Calculated properties

[r²SCAN+rVV10] Rb2NiS2 (rubidium nickel sulfide) (space group #71): pressure dependence of the mean index of refraction d⟨n⟩/dP = 10.91 10⁻³ per GPa, highest photoelastic stress coefficient = 31.2 per TPa, max. AOFM for longitudinal acoustic waves = 21.37 10⁻¹⁵ s³/kg, max. Brillouin FOM (n⁷p²/ρv) = 915.4 10⁻⁹ m² s/kg
[r²SCAN+rVV10] KNa7Be4I16 (space group Pm): pressure dependence of the mean index of refraction d⟨n⟩/dP = 43.96 10⁻³ per GPa, highest photoelastic stress coefficient = 20 per TPa, max. AOFM for longitudinal acoustic waves = 68.49 10⁻¹⁵ s³/kg, max. Brillouin FOM (n⁷p²/ρv) = 337.1 10⁻⁹ m² s/kg
[r²SCAN+rVV10] Cs6PdAu4H18 (cesium palladium gold hydride) (space group #139): pressure dependence of the mean index of refraction d⟨n⟩/dP = 71.56 10⁻³ per GPa, highest photoelastic stress coefficient = 138.4 per TPa, max. AOFM for longitudinal acoustic waves = 443.15 10⁻¹⁵ s³/kg, max. Brillouin FOM (n⁷p²/ρv) = 1683.1 10⁻⁹ m² s/kg
[DFT-r2SCAN] LiCuI2 (lithium copper iodide) (space group #122): pressure dependence of the mean index of refraction d⟨n⟩/dP = 22.94 10⁻³ per GPa, highest photoelastic stress coefficient = 42 per TPa, max. AOFM for longitudinal acoustic waves = 25.78 10⁻¹⁵ s³/kg
[r²SCAN+rVV10] KBiS2 (space group C2/c): pressure dependence of the mean index of refraction d⟨n⟩/dP = 88.80 10⁻³ per GPa, highest photoelastic stress coefficient = 132.34 per TPa, max. AOFM for longitudinal acoustic waves = 490.17 10⁻¹⁵ s³/kg, max. Brillouin FOM (n⁷p²/ρv) = 7178 10⁻⁹ m² s/kg
[r²SCAN+rVV10] BaCaTe2 (space group R-3m): pressure dependence of the mean index of refraction d⟨n⟩/dP = 19.95 10⁻³ per GPa, highest photoelastic stress coefficient = 15.5 per TPa, max. AOFM for longitudinal acoustic waves = 17.56 10⁻¹⁵ s³/kg, max. Brillouin FOM (n⁷p²/ρv) = 567.1 10⁻⁹ m² s/kg
[r²SCAN+rVV10] monoclinic NaSbS2: pressure dependence of the mean index of refraction d⟨n⟩/dP = 98.55 10⁻³ per GPa, highest photoelastic stress coefficient = 118.8 per TPa, max. AOFM for longitudinal acoustic waves = 635.88 10⁻¹⁵ s³/kg, max. Brillouin FOM (n⁷p²/ρv) = 20481.2 10⁻⁹ m² s/kg
[r²SCAN+rVV10] Ba1 H1 N1 Sr1 (space group #166): pressure dependence of the mean index of refraction d⟨n⟩/dP = 24.97 10⁻³ per GPa, highest photoelastic stress coefficient = 39.86 per TPa, max. AOFM for longitudinal acoustic waves = 45.75 10⁻¹⁵ s³/kg, max. Brillouin FOM (n⁷p²/ρv) = 1164 10⁻⁹ m² s/kg
[r²SCAN+rVV10] K2CuP (potassium copper phosphide) (space group #63): pressure dependence of the mean index of refraction d⟨n⟩/dP = 22.57 10⁻³ per GPa, highest photoelastic stress coefficient = 99.06 per TPa, max. AOFM for longitudinal acoustic waves = 183.4 10⁻¹⁵ s³/kg, max. Brillouin FOM (n⁷p²/ρv) = 715.7 10⁻⁹ m² s/kg
[r²SCAN+rVV10] alpha-PbF2: pressure dependence of the mean index of refraction d⟨n⟩/dP = 10.77 10⁻³ per GPa, highest photoelastic stress coefficient = 5.93 per TPa, max. AOFM for longitudinal acoustic waves = 10.7 10⁻¹⁵ s³/kg, max. Brillouin FOM (n⁷p²/ρv) = 159.1 10⁻⁹ m² s/kg
[r²SCAN+rVV10] CsLiBr2 (cesium lithium bromide) (space group #129): pressure dependence of the mean index of refraction d⟨n⟩/dP = 27.69 10⁻³ per GPa, highest photoelastic stress coefficient = 29.3 per TPa, max. AOFM for longitudinal acoustic waves = 24.14 10⁻¹⁵ s³/kg, max. Brillouin FOM (n⁷p²/ρv) = 252.3 10⁻⁹ m² s/kg
[r²SCAN+rVV10] Cs2TiI6 (cesium titanium iodide) (space group #225): pressure dependence of the mean index of refraction d⟨n⟩/dP = 135.80 10⁻³ per GPa, highest photoelastic stress coefficient = 136.61 per TPa, max. AOFM for longitudinal acoustic waves = 738.25 10⁻¹⁵ s³/kg, max. Brillouin FOM (n⁷p²/ρv) = 2073 10⁻⁹ m² s/kg
[r²SCAN+rVV10] Br2 Cl4 Tl4 Zn1 (space group #31): pressure dependence of the mean index of refraction d⟨n⟩/dP = 70.00 10⁻³ per GPa, highest photoelastic stress coefficient = 31.3 per TPa, max. AOFM for longitudinal acoustic waves = 177.01 10⁻¹⁵ s³/kg, max. Brillouin FOM (n⁷p²/ρv) = 984.3 10⁻⁹ m² s/kg
[DFT-r2SCAN] Rb2SnP2 (space group Ibam): pressure dependence of the mean index of refraction d⟨n⟩/dP = 10.24 10⁻³ per GPa, highest photoelastic stress coefficient = 43.5 per TPa, max. AOFM for longitudinal acoustic waves = 24.98 10⁻¹⁵ s³/kg, max. Brillouin FOM (n⁷p²/ρv) = 405.5 10⁻⁹ m² s/kg
[r²SCAN+rVV10] Li5NCl2 (space group R-3m): pressure dependence of the mean index of refraction d⟨n⟩/dP = 5.44 10⁻³ per GPa, highest photoelastic stress coefficient = 7.27 per TPa, max. AOFM for longitudinal acoustic waves = 1.30 10⁻¹⁵ s³/kg, max. Brillouin FOM (n⁷p²/ρv) = 81.3 10⁻⁹ m² s/kg
[DFT-r2SCAN] B1 K1 N2 Na2 (space group #139): pressure dependence of the mean index of refraction d⟨n⟩/dP = 1.16 10⁻³ per GPa, max. AOFM for longitudinal acoustic waves = 0.40 10⁻¹⁵ s³/kg, max. Brillouin FOM (n⁷p²/ρv) = 86.8 10⁻⁹ m² s/kg